compound & symmetry & case & functional & remark & result \\
\hline
MgI2·H2O & Pnma & - & r2SCAN+rVV10 & - & hull distance 0.0 meV atom⁻¹; cohesive energy of the solid 3.23 eV per atom; mass per unit volume 3.85 g/cm³; formation energy E$_f$ calculated with spin–orbit coupling (SOC) -1.183 eV per atom \\
Ga$_3$Pt$_4$SnSr$_2$ & No. 115 & neutral Sn$_\text{i}$ defect, 30 atoms per supercell, pure elements as reference & r2SCAN meta-GGA & doubtful: a label or description may not fit the structure that was computed & energy of formation 1.86 eV \\
AlCu$_2$Zn$_3$ & No. 70 & - & r2SCAN meta-GGA & - & average net Bader charge per Cu atom -0.48 e; average net Bader charge per Zn atom -0.09 e; average net Bader charge per Al atom 1.25 e \\
Cs2Cu3PdF12 & R-3m & - & r2SCAN+U & - & E$_f$ -2.13 eV per atom \\
CaO$_4$Y$_2$ & No. 63 & v$_\text{O}$ defect, Wyckoff position 4c at (0, 0.47, 0.25), growth conditions giving the defect its lowest formation energy & r2SCAN with HSE06 band edges & further charges may be stable & ΔE$_f$(q = +2) with the Fermi energy at the VBM -6.60 eV; ΔE$_f$(q = +1) with the Fermi energy at the VBM -3.59 eV; ΔE$_f$(q = 0) with the Fermi energy at the VBM 0.82 eV \\
Ba$_6$Mn$_5$O$_{16}$ (010) surface & No. 64 & BaO (out of BaMnO) termination above MnO, 2 O, BaO, Mn (out of BaMnO) and BaO & r2SCAN+U & - & local magnetic moment of the topmost Mn atoms 2.45 Bohr magnetons \\
B$_2$CaO$_6$Pd & No. 148 & p-type transport & r2SCAN with spin–orbit coupling & - & maximum S²σ/τ at 300 K 30 ×10¹⁰ W/(m K² s); maximum S²σ/τ at 600 K 41 ×10¹⁰ W/(m K² s); maximum S²σ/τ at 900 K 46 ×10¹⁰ W/(m K² s) \\
AlBTa & No. 63 & - & r2SCAN meta-GGA & - & CIE L* 71; color coordinate a* -1; CIELAB b* -5; CIELAB chroma C* 6 \\
CNTa$_2$Ti$_2$ & No. 164 & - & HSE06 hybrid DFT & - & E$_f$ -1.08 eV per atom \\
Sr2YPtO6 & P21/c & - & r2SCAN meta-GGA & - & magnitude of the spin contribution to the platinum magnetic moment in the presence of SOC 0.00 Bohr magnetons; net μ$_{spin}$ (SOC) 0.00 μB per formula unit \\
As$_4$Cu$_4$Sr$_3$ & No. 164 & - & r2SCAN meta-GGA & - & elastic constant C$_{11}$ 128 GPa; elastic constant C$_{12}$ 50.9 GPa; elastic constant C$_{13}$ 35.6 GPa; elastic constant C$_{33}$ 104 GPa; elastic constant C$_{44}$ 24.1 GPa; elastic constant C$_{14}$ -5.0 GPa \\
Gd2OS2 & P21/c & - & HSE06 hybrid DFT & - & magnetic moment per atom 2.80 μB per atom \\